At the r²SCAN with the gap of HSE06, with independent particles level, BeIn2Te4 in I-4 shows a 248 nm k value of the film of 1.93 and a 248 nm refractive index (RI) of the film of 2.75. According to r²SCAN, with independent particles, Ca2RuIrO6 in C2/m has a 248 nm k value of the film of 0.61 and a 248 nm refractive index (RI) of the film of 2.52.